Calculations on AlB2-type CrB2 (space group P6/mmm) with CHGNet 0.3.0 (machine-learned potential) yield a unit cell volume (Z = 1) of 22.39 Å³. With r2SCAN, we obtain for Ca5MgW2O12 (space group R3) a unit cell volume (hexagonal axes) of 753.0 Å³ and a number of atoms in the cell of 60. Calculations on Mg5HgS6 (space group P3m1) with PBEsol yield a unit cell volume of 276.2 Å³ and a number of atoms in the cell of 12. With PET-OMAD-S (machine-learned potential), we obtain for hexagonal TiNbAlC (space group P63mc) a unit cell volume (Z = 2) of 111.3 Å³ and a volume per atom of 13.91 Å³. Calculations on hexagonal Ta2VN3 (space group P-6) with PBEsol yield a unit cell volume (6 atoms) of 62.94 Å³. With LDA, we obtain for monoclinic MnBr2 (space group C2/m) a unit cell volume of 146.7 Å³, a number of atoms in the cell of 6 and a volume per atom of 24.46 Å³. With r2SCAN+rVV10, we obtain for tetragonal Nb3Ga (space group P42/n) a unit cell volume of 558.4 Å³ and a number of atoms in the cell of 32. Calculations on cubic Cs2NaInCl6 (space group Fm-3m) with HSE06 yield a unit cell volume (40 atoms) of 1211 Å³. With HSE06, we obtain for rhombohedral PbSnO3 (space group R-3) (remark: doubtful: it relaxed to a cell whose proportions differ from the given one's by over 8%) a unit cell volume (hexagonal axes) of 558.6 Å³ and a number of formula units Z of 6. With PBEsol, we obtain for CoNbO3 (space group R-3) a unit cell volume (hexagonal axes, 30 atoms) of 316.3 Å³. Calculations on tetragonal BaCdSb2 (space group P4/nmm) with PBEsol yield a unit cell volume (8 atoms) of 245.7 Å³. Calculations on orthorhombic Pt5Cu7 (space group Cmmm) with HSE12s yield a unit cell volume of 324.9 Å³ and a number of atoms in the cell of 24.